Mg2Au5Zn [Pbam] by r2SCAN -> interband ε<sub>2</sub> at 3 eV 5.3, interband ε<sub>2</sub> at 5 eV 3.8
Au<sub>9</sub>Ag<sub>3</sub>Sr [C2/m] by r2SCAN -> interband ε<sub>2</sub> at 3 eV 6.9, interband ε<sub>2</sub> at 5 eV 4.9
Sn<sub>2</sub>CuNi [Pmma] by r2SCAN -> interband ε<sub>2</sub> at 3 eV 14, interband ε<sub>2</sub> at 5 eV 7.2
Pd<sub>2</sub>CeSi<sub>2</sub> [I4/mmm] by r2SCAN -> interband ε<sub>2</sub> at 3 eV 7.5, interband ε<sub>2</sub> at 5 eV 8.2
PtYbP [P-6m2] by r2SCAN -> interband ε<sub>2</sub> at 0.5 eV 54, interband ε<sub>2</sub> at 1 eV 25, interband ε<sub>2</sub> at 1.25 eV 13, interband ε<sub>2</sub> at 1.5 eV 16, interband ε<sub>2</sub> at 2 eV 12
Ag<sub>4</sub>ZrHf [P4/mmm] by r2SCAN -> interband ε<sub>2</sub> at 0.5 eV 22, interband ε<sub>2</sub> at 0.75 eV 32, interband ε<sub>2</sub> at 1 eV 34, interband ε<sub>2</sub> at 1.25 eV 24, interband ε<sub>2</sub> at 1.5 eV 24, interband ε<sub>2</sub> at 2 eV 23
SnRh<sub>4</sub>Sc<sub>5</sub> [P4/mmm] by r2SCAN -> interband ε<sub>2</sub> at 3 eV 11, interband ε<sub>2</sub> at 5 eV 12
GaRhNiV [I-4m2] by r2SCAN -> interband ε<sub>2</sub> at 3 eV 26, interband ε<sub>2</sub> at 5 eV 11
Al<sub>2</sub>Ga<sub>3</sub>Hf [Cmmm] by r2SCAN -> interband ε<sub>2</sub> at 0.5 eV 118, interband ε<sub>2</sub> at 0.75 eV 81, interband ε<sub>2</sub> at 1 eV 61, interband ε<sub>2</sub> at 1.25 eV 54, interband ε<sub>2</sub> at 1.5 eV 41, interband ε<sub>2</sub> at 2 eV 28
Nb<sub>5</sub>Ta<sub>4</sub>Ti<sub>2</sub> [P-1] by r2SCAN -> interband ε<sub>2</sub> at 3 eV 17, interband ε<sub>2</sub> at 5 eV 19
MgGaBi [Pnma] by r2SCAN+rVV10 -> interband ε<sub>2</sub> at 0.5 eV 11, interband ε<sub>2</sub> at 0.75 eV 20, interband ε<sub>2</sub> at 1 eV 41, interband ε<sub>2</sub> at 1.25 eV 72, interband ε<sub>2</sub> at 1.5 eV 65, interband ε<sub>2</sub> at 2 eV 32
Zn<sub>3</sub>Pd<sub>4</sub>La<sub>2</sub>Ge [P-4m2] by r2SCAN -> interband ε<sub>2</sub> at 0.5 eV 70, interband ε<sub>2</sub> at 0.75 eV 52, interband ε<sub>2</sub> at 1 eV 42, interband ε<sub>2</sub> at 1.25 eV 30, interband ε<sub>2</sub> at 1.5 eV 24, interband ε<sub>2</sub> at 2 eV 15
ZnAu<sub>6</sub>PtBa<sub>2</sub> [C2/m] by r2SCAN -> interband ε<sub>2</sub> at 3 eV 9.4, interband ε<sub>2</sub> at 5 eV 5.2
Hf<sub>2</sub>SiAs<sub>3</sub> [P-4m2] by r2SCAN -> interband ε<sub>2</sub> at 0.5 eV 52, interband ε<sub>2</sub> at 0.75 eV 29, interband ε<sub>2</sub> at 1 eV 26, interband ε<sub>2</sub> at 1.25 eV 20, interband ε<sub>2</sub> at 1.5 eV 13, interband ε<sub>2</sub> at 2 eV 18
V4ZnC3 [P63/mmc] by r2SCAN -> interband ε<sub>2</sub> at 3 eV 17, interband ε<sub>2</sub> at 5 eV 11
NaCl-type PaC by r2SCAN -> interband ε<sub>2</sub> at 0.5 eV 0.17, interband ε<sub>2</sub> at 0.75 eV 0.34, interband ε<sub>2</sub> at 1 eV 2.8, interband ε<sub>2</sub> at 1.25 eV 14, interband ε<sub>2</sub> at 1.5 eV 17, interband ε<sub>2</sub> at 2 eV 9.4
Ni6Cu2N [Fm-3m] by r2SCAN -> interband ε<sub>2</sub> at 0.5 eV 137, interband ε<sub>2</sub> at 0.75 eV 53, interband ε<sub>2</sub> at 1 eV 35, interband ε<sub>2</sub> at 1.25 eV 23, interband ε<sub>2</sub> at 1.5 eV 21, interband ε<sub>2</sub> at 2 eV 17
ZrPdAuZn [F-43m] by r2SCAN -> interband ε<sub>2</sub> at 0.5 eV 101, interband ε<sub>2</sub> at 0.75 eV 50, interband ε<sub>2</sub> at 1 eV 23, interband ε<sub>2</sub> at 1.25 eV 14, interband ε<sub>2</sub> at 1.5 eV 10, interband ε<sub>2</sub> at 2 eV 9.1
Cu<sub>4</sub>Ca<sub>3</sub>Sb<sub>4</sub> [P-3m1] by r2SCAN -> interband ε<sub>2</sub> at 0.5 eV 10, interband ε<sub>2</sub> at 0.75 eV 11, interband ε<sub>2</sub> at 1 eV 7.3, interband ε<sub>2</sub> at 1.25 eV 6.4, interband ε<sub>2</sub> at 1.5 eV 12, interband ε<sub>2</sub> at 2 eV 13
Nb<sub>2</sub>HfSb [Cmcm] by r2SCAN -> interband ε<sub>2</sub> at 0.5 eV 73, interband ε<sub>2</sub> at 0.75 eV 46, interband ε<sub>2</sub> at 1 eV 37, interband ε<sub>2</sub> at 1.25 eV 32, interband ε<sub>2</sub> at 1.5 eV 28, interband ε<sub>2</sub> at 2 eV 21
GaZnLa<sub>2</sub> [Fm-3m] by r2SCAN -> interband ε<sub>2</sub> at 0.5 eV 54, interband ε<sub>2</sub> at 0.75 eV 38, interband ε<sub>2</sub> at 1 eV 39, interband ε<sub>2</sub> at 1.25 eV 41, interband ε<sub>2</sub> at 1.5 eV 34, interband ε<sub>2</sub> at 2 eV 24
Fe<sub>6</sub>LiGe<sub>4</sub> [R-3m] by r2SCAN -> interband ε<sub>2</sub> at 0.5 eV 59, interband ε<sub>2</sub> at 0.75 eV 41, interband ε<sub>2</sub> at 1 eV 36, interband ε<sub>2</sub> at 1.25 eV 29, interband ε<sub>2</sub> at 1.5 eV 27, interband ε<sub>2</sub> at 2 eV 22
Al<sub>3</sub>Cu<sub>12</sub>Ge [P4/mmm] by r2SCAN -> interband ε<sub>2</sub> at 0.5 eV 68, interband ε<sub>2</sub> at 0.75 eV 24, interband ε<sub>2</sub> at 1 eV 13, interband ε<sub>2</sub> at 1.25 eV 8.2, interband ε<sub>2</sub> at 1.5 eV 7.3, interband ε<sub>2</sub> at 2 eV 5.0
CuSc<sub>3</sub>C<sub>2</sub> [P6<sub>3</sub>/mmc] by r2SCAN -> interband ε<sub>2</sub> at 3 eV 8.4, interband ε<sub>2</sub> at 5 eV 5.6
Ta<sub>2</sub>Sr<sub>3</sub>O<sub>2</sub>N<sub>4</sub> [I4/mmm] by r2SCAN -> interband ε<sub>2</sub> at 3 eV 4.7, interband ε<sub>2</sub> at 5 eV 5.1
Mg<sub>2</sub>YCa<sub>2</sub> [Cmmm] by r2SCAN -> interband ε<sub>2</sub> at 0.5 eV 74, interband ε<sub>2</sub> at 0.75 eV 33, interband ε<sub>2</sub> at 1 eV 23, interband ε<sub>2</sub> at 1.25 eV 21, interband ε<sub>2</sub> at 1.5 eV 16, interband ε<sub>2</sub> at 2 eV 8.7
Ag<sub>4</sub>Ba<sub>2</sub>SbAs<sub>3</sub> [P-4m2] by r2SCAN -> interband ε<sub>2</sub> at 3 eV 13, interband ε<sub>2</sub> at 5 eV 7.3
PtFe<sub>4</sub>Nb [F-43m] by r2SCAN -> interband ε<sub>2</sub> at 3 eV 16, interband ε<sub>2</sub> at 5 eV 10
Ac2Pt3GaSi4 [P-4m2] by r2SCAN -> interband ε<sub>2</sub> at 3 eV 12, interband ε<sub>2</sub> at 5 eV 8.8
SnZrGe [Cmcm] by r2SCAN -> interband ε<sub>2</sub> at 3 eV 22, interband ε<sub>2</sub> at 5 eV 13
GaInCa<sub>2</sub> [Fm-3m] by r2SCAN -> interband ε<sub>2</sub> at 3 eV 8.6, interband ε<sub>2</sub> at 5 eV 4.8
Zn<sub>8</sub>Ir<sub>4</sub>Sc [I4/mmm] by r2SCAN -> interband ε<sub>2</sub> at 0.5 eV 66, interband ε<sub>2</sub> at 0.75 eV 26, interband ε<sub>2</sub> at 1 eV 17, interband ε<sub>2</sub> at 1.25 eV 15, interband ε<sub>2</sub> at 1.5 eV 12, interband ε<sub>2</sub> at 2 eV 7.2